{"formula": "SrCaTiSnO6", "sg": "Pmmm", "xc": "DFT-PBEsol", "unit-cell volume (Z = 1) [Å³]": 123.8}
{"formula": "MnCu4ZnAlGa", "sg": "P4/mmm", "xc": "DFT-PBEsol", "conventional cell volume (8 atoms) [Å³]": 100.1, "volume per atom [Å³]": 12.51}
{"formula": "InTaO4", "sg": "Cmmm", "xc": "r²SCAN+D3(BJ)-ATM", "unit-cell volume (12 atoms) [Å³]": 147.6}
{"formula": "Bi2NiMnO6", "sg": "P2_1/c", "xc": "DFT (r2SCAN)", "unit-cell volume [Å³]": 230.0, "number of atoms in the cell": 20}
{"formula": "Sc2AgGa", "sg": "Fm-3m", "xc": "hybrid DFT (HSE06)", "cell volume [Å³]": 313.6, "number of formula units Z": 4}
{"formula": "rhombohedral graphite (C)", "sg": "R-3m", "xc": "rev-vdW-DF2", "conventional cell volume (hexagonal axes) [Å³]": 52.35, "number of atoms in the cell": 6}
{"formula": "Y3TaCo8", "sg": "R3m", "xc": "DFT-PBEsol", "volume of the conventional unit cell (hexagonal axes, Z = 3) [Å³]": 501.1}
{"formula": "MgCd2ZnS4", "sg": "Pm", "xc": "r²SCAN+D4", "volume of the unit cell [Å³]": 183.6, "number of formula units Z": 1}
{"formula": "Pb2SnGeAs4", "sg": "I-4", "xc": "hybrid DFT (HSE06)", "volume of the unit cell [Å³]": 454.3, "number of formula units Z": 2, "volume per atom [Å³]": 28.40}
{"formula": "NbMoTe4", "sg": "Amm2", "xc": "r²SCAN+rVV10", "volume of the unit cell (Z = 2) [Å³]": 317.6}
{"formula": "Sc2HfAg", "sg": "P4/mmm", "xc": "optB88-vdW", "unit-cell volume (4 atoms) [Å³]": 84.85}
{"formula": "H2Ca2O3", "sg": "P-3m1", "xc": "DFT (LDA)", "unit cell volume (7 atoms) [Å³]": 77.24, "volume per atom [Å³]": 11.03}